Calculated properties

Co3Ni4 in R3, sheared by +3% between the [1-100] and [0001] axes by DFT (PBEsol) => net magnetization 1.04 μB/atom
Co8Si in I4/mmm by r2SCAN meta-GGA => net magnetization 1.54 μB/atom
Ni3Pt2O7 in P-1 by r2SCAN meta-GGA => net magnetization 0.00 μB/atom
AuZnAl in F-43m by r2SCAN meta-GGA => net magnetization 0.00 μB/atom
In4SeS5 in Pmmn by r²SCAN+rVV10 => net magnetization 0.00 μB/atom
Tc(SO4)2 in C2/c by r²SCAN+rVV10 => net magnetization 0.00 μB/atom
YAl2Si2 in P-3m1 by r2SCAN meta-GGA => net magnetization 0.00 μB/atom
MnFe8Ni3 in Pmmm, at 2.5 GPa by r2SCAN meta-GGA => net magnetization 2.35 μB/atom
U2TlSe6 in Immm, +3.6% (001) biaxial strain by DFT-LDA (remark: doubtful: the k-mesh, or the interpolation on it, may be too coarse) => net magnetization 0.39 μB/atom
CuIrO3 in P-1 by r2SCAN meta-GGA => net magnetization 0.01 μB/atom
YIn2Te4 in R-3m by r²SCAN+rVV10 => net magnetization 0.00 μB/atom
Tl2Ag2GeS4 in C222 by r2SCAN meta-GGA => net magnetization 0.00 μB/atom
HgZnGe2As4 in I-4 by r²SCAN+rVV10 => net magnetization 0.00 μB/atom
Tl2CoMnCl6 in P-1 by r²SCAN+U => net magnetization 0.20 μB/atom
MgSn2As2 in R-3m by vdW-DF-cx => net magnetization 0.00 μB/atom
Fe2P3O10Cl in C2 by r2SCAN meta-GGA => net magnetization 0.00 μB/atom
TiAu2 in I4/mmm by DFT (PBE) (remark: in its own antiferromagnetic order) => net magnetization 0.00 μB/atom
NpB12 in Fm-3m by r2SCAN meta-GGA => net magnetization 0.28 μB/atom
V2IBr3 in C2/m by r²SCAN+U+rVV10 => net magnetization 0.00 μB/atom
MnFe11Ir4 in Pm-3m, +1.6% biaxial strain in the (001) plane by OFR2 => net magnetization 2.23 μB/atom
Ca2MnTiO6 in P21/c by r²SCAN+U => net magnetization 0.00 μB/atom
Mn3IrRhSe8 in Cm by r²SCAN+rVV10 (remark: not the ground state) => net magnetization 0.85 μB/atom
CuPdPt2O7 in P-1 by r²SCAN+U => net magnetization 0.00 μB/atom
Hf2ZrCrN2 in Amm2 by DFT (PBEsol) => net magnetization 0.13 μB/atom